Simulation summary

* LiNbO3-type MgTiO3 [R3c, no. 161]: rigid-ion Morse (force field) conventional cell volume (hexagonal axes, 30 atoms) 308.6 Å³
* PdCu2 [C2/m, no. 12]: r2SCAN+D3(BJ)-ATM conventional cell volume 151.1 Å³, number of atoms in the cell 12
* TaZrN [P4/nmm, no. 129]: PET-OMAD-S (machine-learned potential) conventional cell volume 87.23 Å³, number of formula units Z 2
* Fe5Si7 [I4mm, no. 107]: r²SCAN conventional cell volume 302.1 Å³, number of atoms in the cell 24
* Ti2ZnGe3 [Amm2, no. 38]: r2SCAN+D3(BJ) conventional cell volume (12 atoms) 184.3 Å³
* alpha-cristobalite SiO2: r²SCAN conventional cell volume (12 atoms) 171.9 Å³, volume per atom 14.32 Å³
* PdIn2GeTe5 [P2_1/m, no. 11]: r2SCAN+rVV10 conventional cell volume 542.7 Å³, number of formula units Z 2, volume per atom 30.15 Å³
* RbAuBr3Cl [Pc, no. 7]: r2SCAN+rVV10 conventional cell volume 373.9 Å³, number of atoms in the cell 12